Crystal; Space group; Theory; Bulk modulus [GPa]
NH4BAsO4F; Cc; r2SCAN+rVV10; 42